DFT results

We ran r²SCAN with HSE06 band edges on a Li-for-Zn substitution in ZnGa$_{3}$ON$_{3}$ [P1, no. 1] (site 1a: 0.16 0.82 0.25) (remark: further charges may be stable) and found that its transition level above valence band (0/-1) is 0.74 eV and its transition level below conduction band (0/-1) is 1.87 eV. We ran r²SCAN+rVV10 with HSE06 band edges on a Zr-for-Y substitution in BaYCuTe$_{2}$Se [Cmcm, no. 63] (remark: further charges may be stable) and found that its transition level above valence band (+1/0) is 0.97 eV and its transition level below conduction band (+1/0) is 0.30 eV. We ran HSE06 on In on Cd's site in Ag2CdGeTe2Se2 [C2] and found that its transition level above valence band (+1/0) is 0.79 eV and its transition level below conduction band (+1/0) is 0.01 eV. When a vacancy on the O sublattice in CaGe(BO$_{3}$)$_{2}$ [R$\bar{3}$, no. 148] is calculated with r²SCAN with HSE06 band edges, the transition level above valence band (+2/0) is 3.66 eV, the transition level below conduction band (+2/0) is 3.04 eV, the transition level above valence band (0/-1) is 5.83 eV, the transition level below conduction band (0/-1) is 0.87 eV, the transition level above valence band (-1/-2) is 5.95 eV and the transition level below conduction band (-1/-2) is 0.76 eV. When a H interstitial in zircon ScVO$_{4}$ is calculated with HSE06 (remark: further charges may be stable), the transition level above valence band (+1/0) is 3.10 eV and the transition level below conduction band (+1/0) is 1.15 eV. We ran DD-RSH-CAM on a Mg antisite on the Sn site in inverse spinel Mg$_{2}$SnO$_{4}$ [Imma, no. 74] and found that its transition level above valence band (0/-2) is 3.27 eV and its transition level below conduction band (0/-2) is 2.95 eV. We ran r²SCAN with HSE06 band edges on a Bi-for-Pb substitution in tetragonal PbTiO$_{3}$ [P4mm, no. 99] (remark: further charges may be stable) and found that its transition level above valence band (+1/0) is 2.88 eV and its transition level below conduction band (+1/0) is 0.18 eV. We ran DD-RSH-CAM on a vacancy on the O sublattice in Ca$_{2}$(C$_{2}$O$_{4}$)Cl$_{2}$·2H$_{2}$O [C2/m, no. 12] (Wyckoff site 4h, x = 0, y = 0.19, z = 0.5) and found that its transition level above valence band (+2/0) is 2.92 eV and its transition level below conduction band (+2/0) is 4.73 eV.